Computed values

Mo1 O5 Sb1 [No. 2] by r2SCAN+rVV10 → magnetic moment 0.00 μB per formula unit
Al1 Mn2 Zn1 [No. 123] by v2-sregTM (remark: other calculations of this phase find no net moment) → total spin moment 4.70 μB per formula unit
CsSrFeO3 [Cmce] by r2SCAN → total magnetic moment 0.00 μB/formula unit
CdTe [Pa-3] by r2SCAN+rVV10 → total spin moment per formula unit 0.00 μB
Ba1 Cl1 Ga1 S4 Sr2 [No. 140] by r2SCAN+rVV10 → total magnetic moment 0.00 μB per formula unit
hexagonal LiMnBO3 by r2SCAN+U → net magnetic moment 0.00 μB per formula unit
Co3 Ge2 Si1 Ti3 [No. 174] by LDA → magnetic moment per formula unit 0.00 μB
BaCaCo5Ge4 [Cm] by GAM (remark: another spin order may be lower) → net magnetic moment 1.75 μB/formula unit
PbBr2 [P-62m] by r2SCAN+rVV10 → magnetic moment per formula unit 0.00 μB
Au5 La3 Si2 [No. 6] by r2SCAN → net moment 0.00 μB/formula unit
As2S [Cmcm] by r2SCAN+rVV10 → magnetic moment 0.00 μB/formula unit
Au1 Ba1 Li6 [No. 166] by r2SCAN → net moment 0.7 μB/formula unit
Ga1 Pd1 V6 [No. 200] by r2SCAN → magnetic moment 0.00 μB per formula unit
N2 Na1 Re1 [No. 194] by r2SCAN → magnetic moment 0.00 μB per formula unit
In1 La3 Te2 [No. 71] by r2SCAN+rVV10 → magnetic moment 0.00 μB/formula unit
ThMn12-type LaFe12 by r2SCAN → net moment 30.59 μB/formula unit
half-Heusler TiCoSn by r2SCANh → total spin moment 0.86 μB per formula unit
MgAu2GeTe4 [I-42m] by r2SCAN → total magnetic moment 0.00 μB/formula unit
Ba1 F7 W1 [No. 11] by r2SCAN+U → magnetic moment per formula unit 1.00 μB
Nb1 Se5 Ti1 [No. 2] by r2SCAN+rVV10 → total spin moment 0.00 μB/formula unit
Mg3 O12 Te1 W2 [No. 13] by r2SCAN → magnetic moment 0.00 μB per formula unit
RbLiVCl6 [P312] by r2SCAN+U+rVV10 → total spin moment per formula unit 1.00 μB
Fe3 Sn1 [No. 166] by r2SCAN → net moment per formula unit 7.97 μB
Ge2 Mn1 Pd1 Sr1 [No. 119] by PBEsol (remark: other calculations of this phase find no net moment) → magnetic moment 3.08 μB/formula unit